DFT results

## BiOF (space group #57)
r²SCAN shifted to the HSE06 gap results
photon energy at which the direct absorption coefficient reaches 1 μm⁻¹: 5.06 eV
calculated absorption onset energy minus bandgap: 0.64 eV
photon energy at which the direct absorption coefficient reaches 10 μm⁻¹: 5.64 eV
direct absorption coefficient at 589 nm: 0.00 per μm
theoretical maximum power conversion efficiency of a 0.5 μm thick solar cell from direct absorption: 0.0 %

## La4CoMn3O12 (space group P-1)
r²SCAN+U results
DOS(E_F): 0.017 per eV per atom

## VPt6Au (space group P4/mmm)
r2SCAN results
distance between nearest platinum atoms: 2.71 Å
nearest-neighbour bond length d(V–Pt): 2.71 Å
nearest-neighbour bond length d(Pt–Au): 2.77 Å

## Sr2IrSnN2 (space group #47)
r²SCAN+rVV10 results
cell volume per atom: 20 Å³/atom